Simulation summary

compound, space group, method, result
MgPt9Zn2, P4/mmm, r²SCAN, mean atoms-in-molecules (AIM) charge on Mg 1.67 e; mean atoms-in-molecules (AIM) charge on Pt -0.36 e; mean atoms-in-molecules (AIM) charge on Zn 0.81 e
FrBH4, F-43m, r²SCAN, mean atoms-in-molecules (AIM) charge on Fr 0.88 e; mean atoms-in-molecules (AIM) charge on B 1.79 e; mean atoms-in-molecules (AIM) charge on H -0.67 e
SmFe3(BO3)4 (samarium ferroborate), R32, r2SCAN+U, mean atoms-in-molecules (AIM) charge on Sm 2.30 e; mean atoms-in-molecules (AIM) charge on Fe 2.02 e; mean atoms-in-molecules (AIM) charge on B 2.42 e; mean atoms-in-molecules (AIM) charge on O -1.50 e
Sc2BC2, I4/mmm, r²SCAN, mean atoms-in-molecules (AIM) charge on Sc 1.72 e; mean atoms-in-molecules (AIM) charge on B 1.47 e; mean atoms-in-molecules (AIM) charge on C -2.45 e
Ca2AgGe3, Fmmm, r²SCAN, mean atoms-in-molecules (AIM) charge on Ca 1.42 e; mean atoms-in-molecules (AIM) charge on Ag -0.62 e; mean atoms-in-molecules (AIM) charge on Ge -0.74 e
Ru2Rh, Cm, r²SCAN, mean atoms-in-molecules (AIM) charge on Ru 0.07 e; mean atoms-in-molecules (AIM) charge on Rh -0.15 e
Sc2CoNi3, P6_3/mmc, r²SCAN, mean atoms-in-molecules (AIM) charge on Sc 1.49 e; mean atoms-in-molecules (AIM) charge on Co -0.56 e; mean atoms-in-molecules (AIM) charge on Ni -0.81 e
Ag2MgPdF6, C2/m, r²SCAN, mean atoms-in-molecules (AIM) charge on Ag 0.78 e; mean atoms-in-molecules (AIM) charge on Mg 1.79 e; mean atoms-in-molecules (AIM) charge on Pd 1.13 e; mean atoms-in-molecules (AIM) charge on F -0.75 e
Li2AgBi3Se6, C2/m, r²SCAN, mean atoms-in-molecules (AIM) charge on Li 0.91 e; mean atoms-in-molecules (AIM) charge on Ag 0.41 e; mean atoms-in-molecules (AIM) charge on Bi 1.16 e; mean atoms-in-molecules (AIM) charge on Se -0.95 e
Rh3PdGe4, Pm, r²SCAN, mean atoms-in-molecules (AIM) charge on Rh -0.43 e; mean atoms-in-molecules (AIM) charge on Pd -0.36 e; mean atoms-in-molecules (AIM) charge on Ge 0.41 e
TiPd8Zn2, C2/m, r²SCAN, mean atoms-in-molecules (AIM) charge on Ti 1.60 e; mean atoms-in-molecules (AIM) charge on Pd -0.33 e; mean atoms-in-molecules (AIM) charge on Zn 0.51 e
CrB-type PrGa, -, r²SCAN, mean atoms-in-molecules (AIM) charge on Pr 1.29 e; mean atoms-in-molecules (AIM) charge on Ga -1.29 e